Calculated properties

chalcopyrite CdGeP2 (I-42d), Mn on Ge's site / r2SCAN with HSE06 band edges / emission width at 300 K (electron capture at charge 0): 0.22 eV
BaNbSbO6 (P-31c), interstitial oxygen / r2SCAN with HSE06 band edges / emission width at 300 K (hole capture at charge -2): 0.70 eV
hafnon (HfSiO4), nitrogen interstitial / r2SCAN with HSE06 band edges / emission width at 300 K (electron capture at charge 0): 0.87 eV
wurtz-kesterite Cu2ZnSiS4, silicon antisite on the zinc site / r2SCAN with HSE06 band edges (remark: further charges may be stable) / emission width at 300 K (electron capture at charge +2): 0.46 eV